Simulation summary

According to an estimate of Ce³⁺'s light (r2SCAN+U ΔSCF and a learned potential's force constants, scaled to measurement), orthorhombic gadolinium pyrosilicate (Pnma) has an estimated Eem (Ce³⁺, 5d→4f) of 3.45 eV.
At the an estimate of Ce³⁺'s light (r2SCAN+U ΔSCF and a learned potential's force constants, scaled to measurement) level, orthorhombic Ca3MgTe4 (Cmmm) shows an estimated Eem (Ce³⁺, 5d→4f) of 2.36 eV.
At the an estimate of Ce³⁺'s light (r2SCAN+U ΔSCF and a learned potential's force constants, scaled to measurement) level, rhombohedral La9Al5Se21 (R3) shows an estimated Eem (Ce³⁺, 5d→4f) of 2.59 eV.
At the an estimate of Ce³⁺'s light (r2SCAN+U ΔSCF and a learned potential's force constants, scaled to measurement) level, orthorhombic Cs8Na4La4H8OF14 (Pmm2) shows an estimated Eem (Ce³⁺, 5d→4f) of 1.62 eV.